Computed values

Crystal, Symmetry, Case, Method, Remark, Energy relative to the ferromagnetic start [meV per Cr atom]
Cr4ZrSe8, No. 164, treated as non-magnetic, r²SCAN-L, doubtful: it includes the strain energy of another functional's geometry, 1234